DFT results

Calculations on trigonal GeSi7O16 (P3_121) with r²SCAN yield a mass-specific heat capacity at 300 K of 0.691 J/g·K. Calculations on cubic barium nickel tungstate (Fm-3m) with r2SCAN+U yield a mass-specific heat capacity at 300 K of 0.334 J/g·K. Calculations on monoclinic vanadium tetraphosphide (C2/c) with r²SCAN yield a mass-specific heat capacity at 300 K of 0.593 J/g·K. With r²SCAN, we obtain for 4H-germanium a mass-specific heat capacity at 300 K of 0.319 J/g·K. With r²SCAN, we obtain for zinc-blende cadmium sulphide (F-43m) a mass-specific heat capacity at 300 K of 0.322 J/g·K. Calculations on T′-lanthanum cuprate (I4/mmm) with r²SCAN yield a mass-specific heat capacity at 300 K of 0.376 J/g·K. Calculations on cubic Al4SbAs3 (P-43m) with r2SCAN+rVV10 yield a mass-specific heat capacity at 300 K of 0.392 J/g·K. With r²SCAN, we obtain for Ca2YW2O8(AsO4) (I41/a) a mass-specific heat capacity at 300 K of 0.420 J/g·K. With r²SCAN, we obtain for rhombohedral BaAl2O7B2 (R32) a mass-specific heat capacity at 300 K of 0.580 J/g·K.